Calculated properties

[r2SCAN + spin-orbit coupling] Ag2MnAuCl8 (P-1, No. 2): magnetic anisotropy constant = 0.21 MJ/m³, magnetic anisotropy energy = 0.38 meV per magnetic atom, spin magnetisation = 0.16 T
[r2SCAN + spin-orbit coupling] Fe2Pd3 (Cmcm, No. 63): magnetic anisotropy constant = 0.73 MJ/m³, magnetic anisotropy energy = 0.16 meV per magnetic atom, magnetic anisotropy field = 1.5 T, magnetic hardness parameter = 0.78, bound on the energy product = 302 kJ/m³, spin magnetisation = 1.23 T
[r2SCAN + spin-orbit coupling] La2CrPd3As4 (P-4m2, No. 115): magnetic anisotropy constant = -0.28 MJ/m³, magnetic anisotropy energy = -0.34 meV per magnetic atom, spin magnetisation = 0.23 T
[r2SCAN + spin-orbit coupling] RbCr5Se8 (C2/m): magnetic anisotropy constant = 0.035 MJ/m³, magnetic anisotropy energy = 0.014 meV per magnetic atom, spin magnetisation = 0.57 T
[r2SCAN + spin-orbit coupling] MnIrPt6 (C2/m, No. 12): magnetic anisotropy constant = 3.38 MJ/m³, magnetic anisotropy energy = 2.5 meV per magnetic atom
[r2SCAN + spin-orbit coupling] FeIr2 (Cmcm): magnetic anisotropy constant = 12.7 MJ/m³, magnetic anisotropy energy = 3.2 meV per magnetic atom
[r2SCAN + spin-orbit coupling] MgCo6Zn6 (Immm): magnetic anisotropy constant = 1.25 MJ/m³, magnetic anisotropy energy = 0.22 meV per magnetic atom, magnetic anisotropy field = 5.3 T, magnetic hardness parameter = 2.13, bound on the energy product = 69 kJ/m³, spin magnetisation = 0.59 T
[r2SCAN + spin-orbit coupling] MnPd4Au (Cmmm, No. 65): magnetic anisotropy constant = 0.31 MJ/m³, magnetic anisotropy energy = 0.18 meV per magnetic atom
[r2SCAN + spin-orbit coupling] Ti2MnAu (P4/mmm, No. 123): magnetic anisotropy constant = 1.96 MJ/m³, magnetic anisotropy energy = 0.79 meV per magnetic atom
[r2SCAN + spin-orbit coupling] RbK2PtO4 (I-4m2, No. 119): magnetic anisotropy constant = 18.9 MJ/m³
[r2SCAN + spin-orbit coupling] VPd3Pt2 (Cmmm, No. 65): magnetic anisotropy constant = 2.26 MJ/m³, magnetic anisotropy energy = 1.2 meV per magnetic atom, spin magnetisation = 0.18 T
[r2SCAN + spin-orbit coupling] CaMnRhAs2 (I-4m2, No. 119): magnetic anisotropy constant = 0.44 MJ/m³, magnetic anisotropy energy = 0.26 meV per magnetic atom
[r2SCAN + spin-orbit coupling] Sc2Fe2Co15 (R-3m, No. 166): magnetic anisotropy constant = 1.24 MJ/m³, magnetic hardness parameter = 0.82, bound on the energy product = 458 kJ/m³, spin magnetisation = 1.52 T
[r2SCAN + spin-orbit coupling] C12H12Br2MnN4O2 (C2/c, No. 15): magnetic anisotropy constant = 0.079 MJ/m³, magnetic anisotropy energy = 0.18 meV per magnetic atom